Simulation summary

tetragonal Hf2CuIn (space group P4/mmm) by r²SCAN -> energy above the ground-state hull 101 meV atom⁻¹, cohesive energy (E_coh) 4.91 eV/atom, DOS(EF) 0.61 per eV per atom, Sommerfeld constant without mass enhancement 5.72 mJ/(mol K²), ρ 11.75 g/cm^3, formation energy per atom including spin-orbit coupling -0.161 eV/atom